crystal, space group, case, measured, theory, result
Rb2Ce2TiSe6, C2/m, -, -, r2SCAN+rVV10, magnetic polarization J 0.066 T; spin polarisation P(E_F) 97 %
kotulskite (palladium monotelluride), -, -1.5% uniaxial strain along [0001], -, PBEsol, lowest zone-centre optic mode frequency (negative when imaginary) 71.01 cm^-1
Mo3S4, P-1, -, "Mo3S4 (Mo6PbS8 type, R-3): band gap = 0 eV (a metal, no gap)", r²SCAN, computed band-gap energy 0.00 eV
half-Heusler HfNiSn, F-43m, interstitial H, -, r2SCAN with HSE06 band edges, charge-state transition level (+1/0) referenced to the VBM 0.45 eV; charge-state transition level (+1/0) under the CBM 0.01 eV
Ti4RuAu, P4/mmm, -, -, OFR2, electronic density of states near the Fermi level (within about 0.2 eV) 0.606 states/eV per atom
Ba6PoO8, "Fm-3m, no. 225", -, -, r2SCAN + spin-orbit coupling, electronic band gap at the r2SCAN+SOC level 2.53 eV
RbZnIn2Br5, "I4/mcm, no. 140", -, -, r2SCAN+rVV10, m_h* (ab plane) 0.49 m₀; hole effective mass along [001] 6.4 m₀
Gd2IrO6, "P2_12_12_1, no. 19", "(001) facet, O-terminated, with O, O and Ir beneath, from the bulk band edges", -, HSE06, conduction band minimum below the vacuum level 5.48 eV
UCl3·6H2O, P2/c, -, -, r2SCAN+rVV10, n-type DOS effective mass 0.35 m₀; conduction band effective density of states N_c at 300 K 5.3e+18 cm^-3; E(next same-spin CB) − E(lowest CB) 0.12 eV; energy separation to the opposite-spin conduction band minimum 0.09 eV; effective hole mass for density of states calculations 29 m₀; effective valence band density of states (300 K) 4e+21 cm^-3
Cu8Au4In, "Pmm2, no. 25", -, -, r²SCAN, smallest copper–copper separation d_min 2.58 Å; Cu–Au nearest-neighbor distance 2.61 Å; Cu–In nearest-neighbor distance 2.61 Å
Zr3Pt4Sb4, "I-42m, no. 121", at 300 K, -, r²SCAN, phonon frequency below which 50% of the heat is carried 42 cm^-1; phonon frequency below which 90% of the heat is carried 91 cm^-1
Pd5Te, C2/m, -, -, r²SCAN, number of electrons in occupied 4d states per Pd atom 9.3; normalized first moment of the occupied Pd 4d projected density of states about E_F -2.66 eV; number of electrons in occupied 5s states per Te atom 1.7; normalized first moment of the occupied Te 5s projected density of states about E_F -13.02 eV; number of electrons in occupied 5p states per Te atom 3.8; normalized first moment of the occupied Te 5p projected density of states about E_F -5.64 eV